Calculated properties

* spinel Ga₂O₄Zn: r2SCAN heat capacity per unit mass at 300 K 0.495 J/(g K)
* inverse spinel O₄SnZn₂ (Imma): r2SCAN heat capacity per unit mass at 300 K 0.443 J/(g K)